formula; symmetry; theory; remark; RPBE energy barrier for dissociative chemisorption of H2O(g) [eV]; DFT-RPBE transition state energy for dissociative chemisorption of H2O [eV]; final-state energy EFS for H2O dissociation (adjacent fragments, RPBE) [eV]
tetragonal intermetallic Fe8Co(110) surface; I4/mmm; RPBE; on the Fe side of (110), next to Fe; 0.52; 0.519; -1.16